Computed values

r2SCAN gives Si on B's site next to a vacancy of B in cubic BAs in F-43m a minimum energy found with respect to the nearest pair for charge -2 and defect–defect distance 4.78 Å of 0.61 eV. r2SCAN gives a F-on-S substitution complexed with a Ta-on-Mo substitution in 2H-molybdenum disulphide a minimum energy found with respect to the nearest pair for charge 0 and defect–defect distance 3.98 Å of 0.35 eV, a minimum energy found with respect to the nearest pair for charge 0 and defect–defect distance 4.61 Å of 0.61 eV and a minimum energy found with respect to the nearest pair for charge 0 and defect–defect distance 5.08 Å of 0.35 eV. r2SCAN gives Al on Zr's site next to Ge on Zr's site in monoclinic ZrO2 in P21/c a minimum energy found with respect to the nearest pair for charge -1 and defect–defect distance 4.56 Å of 0.16 eV. r2SCAN gives an Al-on-Ga substitution complexed with an As-on-N substitution in gallium(III) nitride a minimum energy found with respect to the nearest pair for charge 0 and defect–defect distance 3.23 Å of -0.20 eV, a minimum energy found with respect to the nearest pair for charge 0 and defect–defect distance 3.73 Å of -0.23 eV, a minimum energy found with respect to the nearest pair for charge 0 and defect–defect distance 3.74 Å of -0.25 eV and a minimum energy found with respect to the nearest pair for charge 0 and defect–defect distance 4.54 Å of -0.28 eV.